Calculated properties

| Compound | Space group | Method | Remark | Result | measured |
|---|---|---|---|---|---|
| orthorhombic UTaN3 | Pnma | r2SCAN | - | density ρ 12.49 g cm⁻³; E_coh 6.91 eV per atom; DOS at the Fermi level 0.06 per eV per atom | - |
| orthorhombic MgMn4CoNi4 | Amm2 | r2SCAN | - | E_f -0.25 eV per atom | - |
| tetragonal SiO2 | I-42d | r2SCAN | - | bulk elastic modulus 26 GPa | SiO2 (α-quartz): bulk modulus 37.8 GPa (298 K, adiabatic, isotropic average) |
| cubic SrH2 | Fm-3m | PET-OMAD-S (machine-learned potential) | without LO-TO splitting | ω_max(Γ) 852 cm^-1 | - |